## CuPdSe (space group C2/m, no. 12)
r2SCAN results
Cu 3d PDOS at E_F (states/eV/Cu atom): 0.24
Pd 4d PDOS at E_F (states/eV/Pd atom): 0.55
Se 4p PDOS at E_F (states/eV/Se atom): 0.65

## TiNiPdPt (space group I-4m2, no. 119)
r2SCAN results
Ti 3d PDOS at E_F (states/eV/Ti atom): 0.42
Ni 3d PDOS at E_F (states/eV/Ni atom): 0.86
Pd 4d PDOS at E_F (states/eV/Pd atom): 0.28
Pt 5d PDOS at E_F (states/eV/Pt atom): 0.37

## CoTa4S8 (space group P63/mmc, no. 194)
r2SCAN results
Co 3d PDOS at E_F (states/eV/Co atom): 0.31
Ta 5d PDOS at E_F (states/eV/Ta atom): 0.62
S 3p PDOS at E_F (states/eV/S atom): 0.11

## CrGeOS (space group R3m, no. 160)
r2SCAN+rVV10 results
Cr 3d PDOS at E_F (states/eV/Cr atom): 0.56
Ge 4s PDOS at E_F (states/eV/Ge atom): 0.071
Ge 4p PDOS at E_F (states/eV/Ge atom): 0.28
O 2p PDOS at E_F (states/eV/O atom): 0.14
S 3p PDOS at E_F (states/eV/S atom): 0.11

## La2Ni4ZnGe3 (space group P-4m2, no. 115)
r2SCAN results
La 5d PDOS at E_F (states/eV/La atom): 0.66
La 4f PDOS at E_F (states/eV/La atom): 0.077
Ni 3d PDOS at E_F (states/eV/Ni atom): 0.61
Zn 3d PDOS at E_F (states/eV/Zn atom): 0.012
Ge 4s PDOS at E_F (states/eV/Ge atom): 0.032
Ge 4p PDOS at E_F (states/eV/Ge atom): 0.45

## Cr2Ru5 (space group C2/c)
r2SCAN results
Cr 3d PDOS at E_F (states/eV/Cr atom): 1.00
Ru 4d PDOS at E_F (states/eV/Ru atom): 0.78

## LaY2Rh2 (space group Cmcm)
r2SCAN results
La 5d PDOS at E_F (states/eV/La atom): 0.65
La 4f PDOS at E_F (states/eV/La atom): 0.074
Y 4d PDOS at E_F (states/eV/Y atom): 0.75
Rh 4d PDOS at E_F (states/eV/Rh atom): 0.19

## MgRhPtIn (space group F-43m, no. 216)
r2SCAN results
Rh 4d PDOS at E_F (states/eV/Rh atom): 1.17
Pt 5d PDOS at E_F (states/eV/Pt atom): 0.46
In 5s PDOS at E_F (states/eV/In atom): 0.040
In 5p PDOS at E_F (states/eV/In atom): 0.46

## SrLaRu2O6 (space group Pmn21)
r2SCAN results
Sr 4d PDOS at E_F (states/eV/Sr atom): 0.027
La 5d PDOS at E_F (states/eV/La atom): 0.051
La 4f PDOS at E_F (states/eV/La atom): 0.028
Ru 4d PDOS at E_F (states/eV/Ru atom): 1.17
O 2p PDOS at E_F (states/eV/O atom): 0.14

## Tl2CeSnTe4 (space group P2/m, no. 10)
r2SCAN+rVV10 results
Te 5s PDOS at E_F (states/eV/Te atom): 0.005
Te 5p PDOS at E_F (states/eV/Te atom): 0.37

## PtTeS (space group P3m1, no. 156)
r2SCAN+rVV10 results
Pt 5d PDOS at E_F (states/eV/Pt atom): 0.20
Te 5s PDOS at E_F (states/eV/Te atom): 0.015
Te 5p PDOS at E_F (states/eV/Te atom): 0.26
S 3p PDOS at E_F (states/eV/S atom): 0.14

## ordered InTe0.75Se0.25 (space group P2/c, no. 13)
r2SCAN+rVV10 results
In 5s PDOS at E_F (states/eV/In atom): 0.34
In 5p PDOS at E_F (states/eV/In atom): 0.17
Te 5s PDOS at E_F (states/eV/Te atom): 0.020
Te 5p PDOS at E_F (states/eV/Te atom): 0.36
Se 4p PDOS at E_F (states/eV/Se atom): 0.38

## La2TiCuAs2O2 (space group P-4m2, no. 115)
r2SCAN results
La 5d PDOS at E_F (states/eV/La atom): 0.099
La 4f PDOS at E_F (states/eV/La atom): 0.024
Ti 3d PDOS at E_F (states/eV/Ti atom): 1.20
Cu 3d PDOS at E_F (states/eV/Cu atom): 0.052
As 4s PDOS at E_F (states/eV/As atom): 0.003
As 4p PDOS at E_F (states/eV/As atom): 0.064

## YAg2Zn4 (space group I4/mmm, no. 139)
r2SCAN results
Y 4d PDOS at E_F (states/eV/Y atom): 0.71
Ag 4d PDOS at E_F (states/eV/Ag atom): 0.045
Zn 3d PDOS at E_F (states/eV/Zn atom): 0.006

## La12SnGe5 (space group Immm, no. 71)
r2SCAN results
La 5d PDOS at E_F (states/eV/La atom): 0.83
La 4f PDOS at E_F (states/eV/La atom): 0.071
Sn 5s PDOS at E_F (states/eV/Sn atom): 0.006
Sn 5p PDOS at E_F (states/eV/Sn atom): 0.094
Ge 4s PDOS at E_F (states/eV/Ge atom): 0.008
Ge 4p PDOS at E_F (states/eV/Ge atom): 0.11

## YAg2Al2 (space group I4/mmm, no. 139)
r2SCAN results
Y 4d PDOS at E_F (states/eV/Y atom): 1.03
Ag 4d PDOS at E_F (states/eV/Ag atom): 0.079
Al 3p PDOS at E_F (states/eV/Al atom): 0.49

## Fr8I3Br4 (space group C2/m)
r2SCAN+rVV10 results
I 5p PDOS at E_F (states/eV/I atom): 0.011
Br 4p PDOS at E_F (states/eV/Br atom): 0.010

## Y6Te5Se (space group C2/m, no. 12)
r2SCAN+rVV10 results
Y 4d PDOS at E_F (states/eV/Y atom): 0.49
Te 5s PDOS at E_F (states/eV/Te atom): 0.005
Te 5p PDOS at E_F (states/eV/Te atom): 0.044
Se 4p PDOS at E_F (states/eV/Se atom): 0.019

## SrPdIn4 (space group Cmcm, no. 63)
r2SCAN results
Sr 4d PDOS at E_F (states/eV/Sr atom): 0.34
Pd 4d PDOS at E_F (states/eV/Pd atom): 0.17
In 5s PDOS at E_F (states/eV/In atom): 0.069
In 5p PDOS at E_F (states/eV/In atom): 0.30

## La6Mg5In (space group Cmmm, no. 65)
r2SCAN results
La 5d PDOS at E_F (states/eV/La atom): 1.66
La 4f PDOS at E_F (states/eV/La atom): 0.13
In 5s PDOS at E_F (states/eV/In atom): 0.024
In 5p PDOS at E_F (states/eV/In atom): 0.86

## In3Ga4Ge2 (space group P-62m, no. 189)
r2SCAN results
In 5s PDOS at E_F (states/eV/In atom): 0.13
In 5p PDOS at E_F (states/eV/In atom): 0.16
Ga 4s PDOS at E_F (states/eV/Ga atom): 0.098
Ga 4p PDOS at E_F (states/eV/Ga atom): 0.20
Ge 4s PDOS at E_F (states/eV/Ge atom): 0.054
Ge 4p PDOS at E_F (states/eV/Ge atom): 0.30

## Ba2Zn5In (space group Cmcm)
r2SCAN results
Ba 5d PDOS at E_F (states/eV/Ba atom): 1.28
Zn 3d PDOS at E_F (states/eV/Zn atom): 0.008
In 5s PDOS at E_F (states/eV/In atom): 0.038
In 5p PDOS at E_F (states/eV/In atom): 1.15

## Ba2RhZnN (space group P4/mmm, no. 123)
r2SCAN+rVV10 results
Ba 5d PDOS at E_F (states/eV/Ba atom): 0.52
Rh 4d PDOS at E_F (states/eV/Rh atom): 0.35
Zn 3d PDOS at E_F (states/eV/Zn atom): 0.004
N 2p PDOS at E_F (states/eV/N atom): 0.15

## La4GaAsSe2 (space group P2/m, no. 10)
r2SCAN+rVV10 results
La 5d PDOS at E_F (states/eV/La atom): 0.33
La 4f PDOS at E_F (states/eV/La atom): 0.046
Ga 4s PDOS at E_F (states/eV/Ga atom): 0.001
Ga 4p PDOS at E_F (states/eV/Ga atom): 0.57
As 4s PDOS at E_F (states/eV/As atom): 0.001
As 4p PDOS at E_F (states/eV/As atom): 0.046

## ordered Ta0.5Nb0.5Sb2 (space group Cm, no. 8)
r2SCAN results
Ta 5d PDOS at E_F (states/eV/Ta atom): 0.23
Nb 4d PDOS at E_F (states/eV/Nb atom): 0.23
Sb 5s PDOS at E_F (states/eV/Sb atom): 0.006
Sb 5p PDOS at E_F (states/eV/Sb atom): 0.048

## BaRh2Al9 (space group P6/mmm, no. 191)
r2SCAN results
Ba 5d PDOS at E_F (states/eV/Ba atom): 0.18
Rh 4d PDOS at E_F (states/eV/Rh atom): 0.088
Al 3p PDOS at E_F (states/eV/Al atom): 0.10

## La8RuCu2 (space group C2/m)
r2SCAN results
La 5d PDOS at E_F (states/eV/La atom): 0.96
La 4f PDOS at E_F (states/eV/La atom): 0.11
Ru 4d PDOS at E_F (states/eV/Ru atom): 0.41
Cu 3d PDOS at E_F (states/eV/Cu atom): 0.10

## Sr2Ni5Ge4 (space group C2/m)
r2SCAN results
Sr 4d PDOS at E_F (states/eV/Sr atom): 0.32
Ni 3d PDOS at E_F (states/eV/Ni atom): 0.57
Ge 4s PDOS at E_F (states/eV/Ge atom): 0.037
Ge 4p PDOS at E_F (states/eV/Ge atom): 0.38

## La6PdGe2 (space group P-62m)
r2SCAN results
La 5d PDOS at E_F (states/eV/La atom): 1.06
La 4f PDOS at E_F (states/eV/La atom): 0.12
Pd 4d PDOS at E_F (states/eV/Pd atom): 0.16
Ge 4s PDOS at E_F (states/eV/Ge atom): 0.022
Ge 4p PDOS at E_F (states/eV/Ge atom): 0.26

## La2Au2Ga (space group P4/mbm)
r2SCAN results
La 5d PDOS at E_F (states/eV/La atom): 0.87
La 4f PDOS at E_F (states/eV/La atom): 0.11
Au 5d PDOS at E_F (states/eV/Au atom): 0.060
Ga 4s PDOS at E_F (states/eV/Ga atom): 0.030
Ga 4p PDOS at E_F (states/eV/Ga atom): 0.62

## Sc3AsN (space group Cmcm, no. 63)
r2SCAN results
Sc 3d PDOS at E_F (states/eV/Sc atom): 0.91
As 4s PDOS at E_F (states/eV/As atom): 0.007
As 4p PDOS at E_F (states/eV/As atom): 0.049
N 2p PDOS at E_F (states/eV/N atom): 0.043

## Cu3SbS4 (space group P-43m)
r2SCAN results
Cu 3d PDOS at E_F (states/eV/Cu atom): 0.22
Sb 5s PDOS at E_F (states/eV/Sb atom): 0.084
Sb 5p PDOS at E_F (states/eV/Sb atom): 0.026
S 3p PDOS at E_F (states/eV/S atom): 0.21